Q: What does DFT (PBEsol) give for Nb2Ni2GeSi (space group Pmc21)?
A: The unit cell volume (12 atoms) is 163.0 Å³.

Task: estimate the r2SCAN meta-GGA result for EuB6 (space group Pm-3m, #221).
Answer: unit cell volume (Z = 1) 71.61 Å³

Task: estimate the r2SCAN meta-GGA result for Rb2Zr(BO3)2 (space group R-3m, #166).
Answer: unit cell volume (hexagonal axes) 457.7 Å³, number of formula units Z 3 and volume per atom 13.87 Å³

Q: What does MACE-MPA-0 (machine-learned potential) give for MgZnO2 (space group P-6m2, #187)?
A: The unit-cell volume is 46.16 Å³ and the number of formula units Z is 1.

Task: estimate the revPBE result for metacinnabar (HgS).
Answer: cell volume V (Z = 4) 223.1 Å³

Q: What does HSE06 hybrid DFT give for Cu2CdZrTe4 (space group Aem2, #39)?
A: The conventional cell volume (Z = 4) is 988.9 Å³.

Task: estimate the PET-MAD-S 1.6+D3(BJ) (machine-learned potential) result for Cs2MgSnTe4 (space group I-42m, #121).
Answer: cell volume V (16 atoms) 617.4 Å³

Task: estimate the DFT-LDA result for CaCu2Se2 (space group P-3m1).
Answer: cell volume 90.76 Å³, number of atoms in the cell 5 and volume per atom 18.15 Å³